We ran r2SCAN on Heusler MnFe$_{2}$Ga (remark: not the ground state) and found that its magnetic moment is 7.79 μB per formula unit.
We ran r2SCAN on PuPdSn [P63/mmc] and found that its net magnetic moment is 0.00 μB/formula unit.
We ran r2SCAN on NaRhGeO4 [P21/m] and found that its magnetic moment is 0.00 μB/formula unit.
When InGaSeS$_{2}$ [Cmc2$_{1}$] is calculated with r2SCAN+rVV10, the total magnetic moment per formula unit is 0.00 μB.
We ran r2SCAN+rVV10 on BaMgHg$_{2}$O$_{4}$ [I4/mcm] and found that its total spin moment per formula unit is 0.00 μB.
When CuMoO$_{4}$ [Cmcm] is calculated with PBEsol+SOC (remark: other calculations of this phase find no net moment), the total magnetic moment per formula unit is 1.00 μB.
When NaPtRhO$_{4}$ [Pmmn] is calculated with r2SCAN, the net magnetic moment is 0.00 μB per formula unit.
We ran r2SCAN+rVV10 on Bi$_{3}$TeSe$_{2}$F$_{3}$ [Cm] and found that its net moment per formula unit is 0.00 μB.
When HgPtSe3 [R-3] is calculated with r2SCAN+rVV10, the magnetic moment is 0.00 μB/formula unit.
We ran PBEsol+SOC on AlMnNi$_{2}$C [P4/mmm] and found that its magnetic moment is 0.20 μB/formula unit.
We ran HSE06 on YThTaO$_{6}$ [P1] and found that its total spin moment is 0.00 μB/formula unit.
When Rb$_{2}$V$_{2}$BrCl$_{5}$ [Amm2] is calculated with WC (remark: not the ground state; doubtful), the total magnetic moment is 4.5 μB/formula unit.
We ran r2SCAN+rVV10 on NaSn$_{2}$As$_{2}$ [P6$_{3}$/mmc] and found that its net magnetic moment is 0.00 μB per formula unit.
When Sc4BCl5 [C2/m] is calculated with PBEsol, the total magnetic moment per formula unit is 0.00 μB.
When Ta$_{3}$Ni$_{3}$Si$_{2}$B [P$\bar{6}$2m] is calculated with r2SCAN, the net moment is 0.00 μB/formula unit.
When TiFe$_{2}$In [P4/mmm] is calculated with HSE06 (remark: doubtful), the magnetic moment is 4.30 μB per formula unit.
When BaFeCr2O8 [C2/m] is calculated with r2SCAN+U, the total moment μ$_{tot}$ is 4.00 μB per formula unit.
We ran PBEsol+U on ErPdAsP [P4/nmm] (remark: doubtful: the run may have ended in a false, metastable or unconverged electronic or spin state; another spin order may be lower) and found that its magnetic moment is 2.23 μB per formula unit.
We ran r2SCAN on Pd$_{5}$Pt$_{2}$Cu [Immm] and found that its net moment is 0.00 μB/formula unit.
When NaFeAs [P4/nmm] is calculated with r2SCAN, the magnetic moment is 0.00 μB per formula unit.
We ran r2SCAN on K$_{2}$LiTlBi$_{2}$ [Ibam] and found that its net moment m per formula unit is 0.00 μ_B.
When Y$_{2}$InTe$_{4}$ [P3m1] is calculated with vdW-DF-cx, the total spin moment is 0.00 μB/formula unit.
When WGa$_{9}$ [P4/mmm] is calculated with r2SCAN, the net moment is 0.00 μB/formula unit.
When Ba$_{2}$Al$_{2}$Si$_{2}$O$_{8}$Te [R$\bar{3}$] is calculated with r2SCAN, the total spin moment is 0.00 μB per formula unit.
When Ag17CuIn9Al9O36 [P3m1] is calculated with r2SCANh, the total magnetic moment is 0.00 μB per formula unit.
When TbAgPd$_{6}$O$_{8}$ [Pm$\bar{3}$] is calculated with r2SCAN (remark: 4f moments left out), the magnetic moment is 0.00 μB per formula unit.
We ran PBEsol on Sr$_{2}$MnNbO$_{6}$ [I4/m] (remark: other calculations of this phase find no net moment) and found that its total magnetic moment is 3.96 μB per formula unit.
When LiIr$_{3}$ [Imm2] is calculated with PBE, the magnetic moment per formula unit is 0.00 μB.
When TiP-type HfP is calculated with r2SCAN, the net magnetic moment is 0.00 μB/formula unit.
We ran r2SCAN on KHf$_{6}$N$_{8}$ [P2/m] and found that its total magnetic moment per formula unit is 0.00 μB.
When K3PuBr6 [R-3] is calculated with r2SCAN+U, the net moment is 5.0 μB/formula unit.
When SrHg2Te3 [Cc] is calculated with r2SCAN+rVV10, the net magnetic moment is 0.00 μB/formula unit.